First-principles data

- tetragonal MgH₂(100) on rhombohedral Bi₂Te₃(0001): r2SCAN+rVV10 separation work 0.160 J m⁻², shortest interfacial contact distance 3.02 Å, interface dipole barrier 0.309 eV
- CsNaTiTe3 (C2/c): r2SCAN+rVV10 average Bader charge of Cs 0.79 e, average Bader charge of Na 0.84 e, average Bader charge of Ti 1.54 e, average Bader charge of Te -1.05 e
- black P, uniaxial [100] strain of -1.5%: r2SCAN+D3(BJ) density of electronic states g(E) within roughly 0.2 eV on either side of the Fermi level 0.017 states/eV per atom, strain energy per atom 2.610 meV per atom, uniaxial stress (+ tensile, − compressive) -2.902 GPa
- PtRh₇ (Fm-3m): PET-OMAD-S (machine-learned potential) Voigt–Reuss–Hill shear modulus 170.1 GPa, Young's modulus E in the Hill approximation 425.0 GPa, elastic stiffness coefficient c11 465.9 GPa, elastic stiffness coefficient c12 191.1 GPa, elastic stiffness coefficient c44 196.2 GPa, Poisson's ratio (Hill) 0.249
- Ba₂CaMoO₆ (I4/m): GGA-PBEsol K0 122 GPa
- BeCaN₄Zr₂ (Cmcm): r²SCAN E_form -1.7 eV atom⁻¹
- CrMnZn₂ (Pm): r²SCAN average Bader charge of Cr 0.35 e, average Bader charge of Mn 0.20 e, average Bader charge of Zn -0.28 e
- LaBiGa2O6 (R3): SG4 average volume per atom 12 Å³/atom
- Fe7Sb10O18Br8 (P-1): r2SCAN+U+rVV10 Bader volume averaged over Fe sites 10.8 Å3, Bader volume averaged over Sb sites 21.5 Å3, Bader volume averaged over O sites 13.8 Å3, Bader volume averaged over Br sites 33.4 Å3
- Mo₂C/Ge(110) stack: r²SCAN interfacial energy 1.56 J m⁻²
- Al₇P₆Sb (Cm), uniaxial [010] strain of +1.5%: HSE calculated lowest direct bandgap 1.321 eV
- BaCu₂KSb₂ (Pnnm): r2SCAN+rVV10 E_form -0.6 eV atom⁻¹